Computed values

Rb2LiTaO4 (P2/c) by HSE06 hybrid DFT → theoretical energy gap 5.37 eV